| Formula | Symmetry | Theory | Spectral reflectance R(λ) at 450 nm [%] | Spectral reflectance R(λ) at 550 nm [%] | Spectral reflectance R(λ) at 633 nm [%] | Spectral reflectance R(λ) at 650 nm [%] |
|---|---|---|---|---|---|---|
| MgIr2Ga3 | #65 | DFT-r2SCAN | 25 | 42 | 55 | 57 |